Simulation summary

Task: estimate the r2SCAN+rVV10 result for DyHoNBr3 in C2/m.
Answer: conventional cell volume (24 atoms) 602.6 Å³

Q: What does PBEsol give for Hf2WAl3 in R-3m?
A: The conventional cell volume (hexagonal axes, 18 atoms) is 309.7 Å³.

Task: estimate the r2SCAN+U+rVV10 result for C2H6CoO6 in P2_1/c.
Answer: conventional cell volume (60 atoms) 551.4 Å³

Task: estimate the GFN1-xTB (tight binding) result for B5As2P3 in R3m.
Answer: conventional cell volume (hexagonal axes, Z = 3) 372.0 Å³ and volume per atom 12.40 Å³